{"formula": "Cu2HgZrSe2Te2", "sg": "Fmm2", "xc": "HSE06", "conventional cell volume (Z = 4) [Å³]": 884.8}
{"formula": "Pt2Au", "sg": "P-3m1", "xc": "PBE", "conventional cell volume (Z = 1) [Å³]": 48.94}
{"formula": "Ge4SeTe3", "sg": "Cm", "xc": "PET-OMAD-S (machine-learned potential)", "conventional cell volume [Å³]": 401.9, "number of formula units Z": 2, "volume per atom [Å³]": 25.12}
{"formula": "Lu2S3", "sg": "R-3c", "xc": "PBEsol", "conventional cell volume (hexagonal axes, Z = 6) [Å³]": 691.9}
{"formula": "Ir2PdZn4", "sg": "I4/mmm", "xc": "r2SCAN", "conventional cell volume (14 atoms) [Å³]": 210.0}
{"formula": "Hf4S7Se", "sg": "R3m", "xc": "MACE-MPA-0 (machine-learned potential)", "conventional cell volume (hexagonal axes) [Å³]": 853.7, "number of formula units Z": 3, "volume per atom [Å³]": 23.71}
{"formula": "In2CTe", "sg": "R3m", "xc": "PET-OMat-S (machine-learned potential)", "conventional cell volume (hexagonal axes, Z = 3) [Å³]": 307.4, "volume per atom [Å³]": 25.62}
{"formula": "Ni2GeSb", "sg": "P-6m2", "xc": "PET-OMat-S (machine-learned potential)", "conventional cell volume [Å³]": 63.29, "number of formula units Z": 1}
{"formula": "Si2CGe", "sg": "R3m", "xc": "LDA", "conventional cell volume (hexagonal axes, Z = 3) [Å³]": 175.8}
{"formula": "Li4SnSiS6", "sg": "P1", "xc": "PBEsol+D3", "conventional cell volume [Å³]": 239.4, "number of formula units Z": 1, "volume per atom [Å³]": 19.95}
{"formula": "K2NaSbS3", "sg": "Cmc21", "xc": "r2SCAN", "conventional cell volume [Å³]": 844.5, "number of atoms in the cell": 28, "volume per atom [Å³]": 30.16}
{"formula": "PdPtZn10", "sg": "C2/m", "xc": "PET-OMat-S (machine-learned potential)", "conventional cell volume (Z = 2) [Å³]": 350.1}
{"formula": "V2Au3Zn", "sg": "P4/mmm", "xc": "PBEsol", "conventional cell volume (Z = 1) [Å³]": 91.29}
{"formula": "WTaC2", "sg": "P4/mmm", "xc": "PBE", "conventional cell volume [Å³]": 43.34, "number of formula units Z": 1}
{"formula": "half-Heusler PdMnSb", "xc": "MACE-MPA-0 (machine-learned potential)", "conventional cell volume (Z = 4) [Å³]": 241.6}
{"formula": "HgO", "sg": "Pm-3n", "xc": "PET-OMAD-S (machine-learned potential)", "conventional cell volume [Å³]": 258.7, "number of atoms in the cell": 12}